strontium hexafluorozirconate (SrZrF6) (No. 67), strontium self-interstitial (Sr_i)
functional: HSE06 hybrid DFT
remark: further charges may be stable
transition level above valence band (+2/+1): 6.90 eV
transition level below conduction band (+2/+1): 1.82 eV
transition level above valence band (+1/0): 8.22 eV

ZrTiS4 (No. 164)
functional: r2SCAN+rVV10
hole mass (in the ab plane): 2.6 m_e
hole mass (along c): 0.28 m_e

CuInSeS (No. 24)
functional: r2SCAN shifted to the HSE06 gap
calculated onset above band gap: 0.03 eV
onset of direct absorption at 10 per μm: 2.20 eV
direct absorption at 589 nm: 9.2 per μm
efficiency of an ideal solar cell 0.5 μm thick by direct absorption: 30.3 %

Ta2CoNi4 (C2/m)
functional: GGA-PBEsol
volume: 12 Å³/atom

SrGaN (No. 129)
functional: HSE06 hybrid DFT
free path beyond which half of the heat is carried at 300 K by the Boltzmann equation in HSE06: 5.6 nm
share of the heat-carrying phonons' scattering that is by four-phonon collisions at 300 K by the Boltzmann equation in HSE06: 27.9 %

LaPt2Cu (No. 166)
functional: r2SCAN meta-GGA
electrons per atom (filled shells, La 5d): 2.2
band centre from the Fermi level (filled shells, La 5d): -3.23 eV
electrons per atom (filled shells, La 4f): 0.2
band centre from the Fermi level (filled shells, La 4f): -2.53 eV
electrons per atom (filled shells, Pt 5d): 9.0
band centre from the Fermi level (filled shells, Pt 5d): -3.49 eV

V2P4S13 (No. 2)
functional: r2SCAN+rVV10
highest phonon frequency: 647 cm-1
mean phonon frequency: 279 cm-1
Debye temperature of the mean phonon frequency: 535 K
widest phonon gap: 39 cm-1
zero point energy: 51.9 meV/atom
isochoric specific heat at 298 K: 0.617 J/(g K)

Ba2GaGeN (No. 11), missing barium atom (v_Ba), site 2e at 0.19 0.25 0.38
functional: HSE06 hybrid DFT
transition level above valence band (0/-1): 0.00 eV
transition level below conduction band (0/-1): 0.38 eV
transition level above valence band (-1/-2): 0.02 eV
transition level below conduction band (-1/-2): 0.36 eV